SrFe2O4 in P21/c / HSE06 / calculated Eg 4.51 eV
LaSbSiO6 in P21/m, no. 11 / HSE06 / total magnetic moment per atom 0.00 μ_B/atom
Sb4Te3 in R-3m / r2SCAN+rVV10 / incompressibility 34 GPa
BAl3P3As in Pm, no. 6 / PBEsol / lowest zone-center optical phonon frequency (negative if imaginary) 72.13 cm-1
NiCu5Al6 in Cmmm, no. 65 / PBEsol / density of states N(E) averaged over approximately EF ± 0.4 eV 0.224 states/eV per atom
P2Te2S9 in Cc, no. 9 / r2SCAN+rVV10 / energy above the convex hull 56 meV/atom / cohesive energy of the solid 3.12 eV/atom / crystallographic density Dx 3.19 g/cm3 / formation energy with SOC -0.060 eV/atom
chalcopyrite lithium indium ditelluride / PBEsol-1/2 / Eg (PBEsol-1/2) 2.33 eV; vs measured: band gap = 1.5 eV (tetragonal, direct)
La2Au4Zn3Sn in P-4m2, no. 115 / r²SCAN / average volume per atom 21.5 Å3/atom
GeNb2O6 in R3, no. 146 / r²SCAN / Fröhlich α (electrons) 5.80 / valence-band Fröhlich constant 7.01 / mean LO phonon frequency ωLO 74 meV
Ti5MoZn2 in I4/mmm, no. 139 / r²SCAN / total magnetic moment per atom 0.39 μ_B/atom
PdSiTe2 in I-42d, no. 122 / HSE06+D3 / average volume per atom 25.8 Å3/atom
ferrous aluminate (FeAl2O4) in Fd-3m, no. 227 / vdW-DF3-opt2 / local spin moment on Fe 3.13 μB
AgMnTaS4 in Imma, no. 74 / r²SCAN / log-log slope of magnetic moment versus volume 0.28 / modulus of hydrostatic compression 69.7 GPa
Hf2ZnAl in Pmmm / HSE12 (remark: without LO-TO splitting) / highest Γ-point phonon frequency 281 cm-1
Sr6ZrO8 in Fm-3m, no. 225 / r²SCAN / elastic shear modulus 58.6 GPa / modulus of elasticity 145 GPa / Poisson coefficient 0.24 / crystallographic density Dx 4.74 g/cm3 / modulus of hydrostatic compression 93.0 GPa / elastic anisotropy (universal index) 0.01
HfZrNb2Si2 (100) surface in I4mm, no. 107, film 7.6 angstroms in thickness / LDA / density of states N(E) averaged over approximately EF ± 0.2 eV 1.180 states/eV per atom
Hf3SiO8 in P-43m, no. 215 / PET-OMAD-S+D3(BJ) (machine-learned potential) / average volume per atom 10.1 Å3/atom
zinc-blende carborundum, (O_C + B_C) complex / HSE06 (remark: shallow levels aren't counted) / equilibrium charge state over the whole gap 1 e
Ac2FeNpO8 in P-1, no. 2 / r2SCAN+U shifted to the HSE06 gap / calculated absorption edge offset above Eg 0.08 eV / E_onset (direct absorption, α = 10/μm) 3.42 eV / optical absorption coefficient for vertical transitions at a wavelength of 589 nm 0.00 per μm / photovoltaic efficiency limit of a 0.5 μm film from direct optical transitions 13.6 %
LaAgSb in I41md, no. 109 / MS-PBEl / formation energy -0.82 eV/atom
TiMnCo2Ir2In2 in P-4m2, no. 115 / r²SCAN / formation energy -0.35 eV/atom
manganese disulphide (MnS2) in P21/m, no. 11 / HSE06 / calculated smallest valence-to-conduction band separation at the same k-point 1.13 eV
BaAuSbSe3 in P21/m, no. 11 / r2SCAN+rVV10 / energy above the convex hull 116 meV/atom / cohesive energy of the solid 3.68 eV/atom / crystallographic density Dx 6.97 g/cm3 / formation energy with SOC -0.850 eV/atom
RuSi0.733Zr0.267 in Pm-3m, random alloy / r²SCAN / heat of mixing 0.8 meV/atom / interaction parameter Ω 0.008 eV per shared site / crystallographic density Dx 8.88 g/cm3 / volume expansion relative to Vegard's rule 0.6 %
YCu4In in F-43m, no. 216, V_Cu^{0} center, Cu-rich limit / r²SCAN / unrelaxed defect formation energy 1.30 eV / change in total magnetization 0.0 μB
Ca8Zn2Al in Immm / r²SCAN / mean Bader atomic volume of calcium 19.8 Å^3 / mean Bader atomic volume of zinc 62.0 Å^3 / mean Bader atomic volume of aluminum 64.8 Å^3
Pd2InAl (110) surface in P4/mmm, no. 123, film 13.0 angstroms in thickness / HISS (remark: doubtful: it includes the strain energy of another functional's geometry) / surface energy 1.21 J/m^2
PrPtSn in P-62m, no. 189 / r²SCAN (remark: 4f levels left out) / calculated Eg 0.00 eV
Sc2Pt2Al3Ge in Cm, no. 8 / r²SCAN / average Sc Bader charge 1.58 e / average Pt Bader charge -3.32 e / average Al Bader charge 1.39 e / average Ge Bader charge -0.70 e
amorphous La0.4O0.6, Ru_La center / HSE06 (remark: this method missed its lab check; a learned potential made the glass; often inside a band) / SD of vertical charge transition level from E_VBM across defect sites (q: +2 → +3) 0.17 eV
Cs2LaPuS4 in P2/m / HSE06 / calculated Eg 2.10 eV
Ta2CrSi6 in C222, no. 21 / r²SCAN (remark: metallic, and in good metals electrons carry most of the heat) / B/G 1.18 / longitudinal wave velocity 6.97 km s⁻¹ / shear-wave speed cs 4.39 km s⁻¹ / mean sound velocity vm 4.84 km s⁻¹ / θD 602 K / κ_min 1.5 W/(m·K)